Simulation summary

Compound, Space group, Case, Functional, Remark, Result
Sc-Co-Cu compound Sc8CoCu2, "C2/m, no. 12", -, r²SCAN, -, elastic constant (C46) 1.4 GPa
YIn(AsO4)2, "I-4m2, no. 119", -, r²SCAN shifted to the HSE06 gap, -, refractive index at 589 nm (across c) 1.82; refractive index at 589 nm (along c) 1.93
Ga5As4Bi, "Imm2, no. 44", -, GFN1-xTB (tight binding), -, volume 26.5 Å³/atom
Ca6SnO8 (calcium tin oxide), "Fm-3m, no. 225", "tin-on-calcium antisite, at the defect's most favorable μ limit", r²SCAN with HSE06 band edges, further charges may be stable, formation energy with Fermi level in mid gap 0.16 eV
Ga2Al5N7 (gallium aluminum nitride), "R3m, no. 160", -, GGA-PBEsol, -, elastic constant C13 84.04 GPa; elastic constant C33 424.3 GPa; elastic constant C44 98.74 GPa; Poisson's ratio (Hill average) 0.257; Vickers hardness (empirical estimate) 17.28 GPa; longitudinal speed of sound in a polycrystal 9.223 km/s
V-Rh-In compound V4Rh5In, "P4/mmm, no. 123", -, r²SCAN, -, nearest neighbours (V–Rh) 2.58 Å; nearest neighbours (In–In) 2.81 Å
CuFeBr4, I-4, -, HSE, -, sizes of the largest moments within atomic spheres (Fe) 3.91 μB; sizes of the largest moments within atomic spheres (Br) 0.12 μB
P63/mmc PtSn(10-10) on P-4m2 AlInP2(112) [zincblende (110)], -, -, r²SCAN+rVV10, this method failed a lab check: work of separation, work of separation 1.69 J/m²
Sc-Mg-Au compound Sc2MgAu3, "P-3m1, no. 164", -, r²SCAN, -, interband ε2 (3 eV) 8.1; interband ε2 (5 eV) 7.7
K2PtSb2 (potassium platinum antimonide), "Cmcm, no. 63", "(100) facet, 10.3 Å thick layer", GGA-PBEsol, -, surface energy 0.27 J/m2
α-strontium metasilicate, "C2/c, no. 15", hydrogen interstitial, r²SCAN with HSE06 band edges, -, transition level above valence band (+1/-1) 4.26 eV; transition level below conduction band (+1/-1) 2.16 eV
C12H13N3O4, "Cc, no. 9", -, r²SCAN+rVV10, -, nearest neighbours (H–O) 0.99 Å; nearest neighbours (H–N) 1.02 Å; nearest neighbours (C–H) 1.08 Å; nearest neighbours (O–N) 1.24 Å; nearest neighbours (C–N) 1.33 Å; nearest neighbours (C–O) 1.35 Å
Hf-Zr compound Hf2Zr3, "C2/c, no. 15", -, r²SCAN, -, reflectance (450 nm) 59 %; reflectance (550 nm) 62 %; reflectance (633 nm) 60 %; reflectance (650 nm) 60 %
Ba2YAlSe5 (barium yttrium aluminum selenide), "P-1, no. 2", "substitutional potassium impurity at the barium site, 2i site at (0.13, 0.48, 0.29)", r²SCAN+rVV10 with HSE06 band edges, further charges may be stable, unpaired electrons (charge 0) 1; unpaired electrons (charge -1) 0.00
La-Cu-Ga compound La2Cu2Ga, "Immm, no. 71", -, r²SCAN, "metallic, and in good metals electrons carry most of the heat", electronic thermal conductivity by Wiedemann Franz at 300 K (PBEsol) 6.4 W/(m K); bulk over shear modulus 3.42; longitudinal sound speed 3.52 km/s; transverse sound speed 1.62 km/s; mean sound speed 1.82 km/s; Debye temperature 194 K; minimum lattice thermal conductivity 0.48 W/(m K)
Sr-Pd-Ga-Al compound Sr2Pd3Ga4Al, "P-4m2, no. 115", -, r²SCAN, -, interband ε2 (3 eV) 5.4; interband ε2 (5 eV) 5.0
HfS2, R-3m, "Cl on S's site, in the growth that favours it most", r²SCAN+rVV10 with HSE06 band edges, -, formation energy with Fermi level at valence band top (charge +1) -1.46 eV; formation energy with Fermi level at valence band top (charge 0) 0.30 eV
PbGe3Se4, "Pm, no. 6", neutral selenium vacancy, r²SCAN+rVV10, -, change of the net moment by a vacancy 0.00 μB
Na2Cr2USe6, C2/m, -, r²SCAN, -, energy above hull 8 meV/atom; cohesive energy 3.93 eV/atom; density 5.37 g/cm³; formation energy with spin-orbit coupling -1.227 eV/atom
Ba2LaRuO6 (barium lanthanum ruthenium oxide), "P-1, no. 2", -, HSE, not the ground state, computed band gap 2.21 eV
4H-silicon carbide, "P63mc, no. 186", substitutional fluorine impurity at the carbon site adjacent to the oxygen interstitial, HSE, -, binding energy (positive if they attract) (Fermi level at the valence band's top) 2.56 eV; binding energy (positive if they attract) (Fermi level at mid-gap) 5.16 eV; binding energy (positive if they attract) (Fermi level at the conduction band's bottom) 3.77 eV; binding energy (positive if they attract) (between neutral defects) 5.18 eV
cadmium telluromolybdate (CdMoTeO6), "P-421m, no. 113", n-type carriers, HSE06 + SOC, -, Seebeck coefficient at 300 K (doping 1e+18 per cm³) -693 μV/K; Seebeck coefficient at 300 K (doping 1e+19 per cm³) -495 μV/K; Seebeck coefficient at 300 K (doping 1e+20 per cm³) -300 μV/K; Seebeck coefficient at 300 K (doping 1e+21 per cm³) -116 μV/K
LaCe2YS4, P2/m, -, r²SCAN, -, plasma frequency 3.85 eV; rms Fermi velocity 4.40 ×10⁵ m/s; resistivity times mean free path 15.6 ×10⁻¹⁶ Ω m²; lowest plasma frequency 3.81 eV; highest plasma frequency 3.90 eV; resistivity times mean free path along best axis 15.4 ×10⁻¹⁶ Ω m²
PuTa4S8 (plutonium tantalum sulfide), "C2/m, no. 12", -, r²SCAN, -, nearest neighbours (Ta–S) 2.42 Å; nearest neighbours (Pu–S) 2.77 Å